Compound; Symmetry; Theory; Result
Ni3As2; Ibam; r²SCAN; "unscreened plasma energy of free electrons 4.11 eV; least unscreened plasma energy over polarisations 3.83 eV; lowest plasmon 20.26 eV; plasmonic quality −ε1/ε2 at 633 nm 0.18; sunlight absorbed by an opaque piece 38 %; daylight through a 10 nm film 19 %"
W2Pd3Pt; Pmm2; r²SCAN; "unscreened plasma energy of free electrons 5.40 eV; least unscreened plasma energy over polarisations 3.48 eV; sunlight absorbed by an opaque piece 39 %; daylight through a 10 nm film 15 %; width of hyperbolic range 0.08 eV; mean interband ε2 from 800 to 2500 nm 33"
Sr4Nb3O10; I4/mmm; r²SCAN; "unscreened plasma energy of free electrons 3.62 eV; least unscreened plasma energy over polarisations 1.42 eV; lowest plasmon 2.06 eV; width of clear window above plasmon 2.73 eV; plasmonic quality −ε1/ε2 at 633 nm 2.1; sunlight absorbed by an opaque piece 42 %"
NiPd5As4; C2/m; r²SCAN; "unscreened plasma energy of free electrons 4.43 eV; least unscreened plasma energy over polarisations 3.87 eV; lowest plasmon 16.75 eV; plasmonic quality −ε1/ε2 at 633 nm 0.52; sunlight absorbed by an opaque piece 35 %; daylight through a 10 nm film 28 %"